| compound | space group | method | result |
|---|---|---|---|
| Ti3Ru5P4 | Pm | r²SCAN | N_3d(E$_{F}$) of Ti in states/(eV·Ti atom) 0.96; N_4d(E$_{F}$) of Ru in states/(eV·Ru atom) 0.50; N_3p(E$_{F}$) of P in states/(eV·P atom) 0.11 |
| YTa$_{2}$Ga$_{4}$ | I4/mmm, #139 | r²SCAN | N_4d(E$_{F}$) of Y in states/(eV·Y atom) 0.43; N_5d(E$_{F}$) of Ta in states/(eV·Ta atom) 0.71; N_4s(E$_{F}$) of Ga in states/(eV·Ga atom) 0.013; N_4p(E$_{F}$) of Ga in states/(eV·Ga atom) 0.12 |
| Pd$_{7}$Au$_{5}$ | C2/m, #12 | r²SCAN | N_4d(E$_{F}$) of Pd in states/(eV·Pd atom) 1.42; N_5d(E$_{F}$) of Au in states/(eV·Au atom) 0.23 |
| Th$_{4}$GeAsTe$_{2}$ | P2/m, #10 | r²SCAN+rVV10 | N_5s(E$_{F}$) of Te in states/(eV·Te atom) 0.006; N_5p(E$_{F}$) of Te in states/(eV·Te atom) 0.058 |
| SrZn$_{2}$GaSi | I4mm, #107 | r²SCAN | N_4d(E$_{F}$) of Sr in states/(eV·Sr atom) 0.31; N_3d(E$_{F}$) of Zn in states/(eV·Zn atom) 0.010; N_4s(E$_{F}$) of Ga in states/(eV·Ga atom) 0.017; N_4p(E$_{F}$) of Ga in states/(eV·Ga atom) 0.40; N_3p(E$_{F}$) of Si in states/(eV·Si atom) 0.20 |
| Tb$_{4}$RhIn | F$\bar{4}$3m, #216 | r²SCAN | N_5d(E$_{F}$) of Tb in states/(eV·Tb atom) 0.61; N_4d(E$_{F}$) of Rh in states/(eV·Rh atom) 0.16; N_5s(E$_{F}$) of In in states/(eV·In atom) 0.011; N_5p(E$_{F}$) of In in states/(eV·In atom) 0.34 |
| HfNbMo$_{2}$ | Fm$\bar{3}$m, #225 | r²SCAN | N_5d(E$_{F}$) of Hf in states/(eV·Hf atom) 0.82; N_4d(E$_{F}$) of Nb in states/(eV·Nb atom) 0.57; N_4d(E$_{F}$) of Mo in states/(eV·Mo atom) 1.22 |
| Pt$_{3}$Au$_{5}$ | P2/m, #10 | r²SCAN | N_5d(E$_{F}$) of Pt in states/(eV·Pt atom) 0.61; N_5d(E$_{F}$) of Au in states/(eV·Au atom) 0.095 |